Computed values

| compound | case | method | ideal shear strength [GPa] | shear strain at the peak stress [%] |
|---|---|---|---|---|
| Ru | plane: (0 0 1), along: 1 0 0 | DFT-r2SCAN | 19.6 | 15 |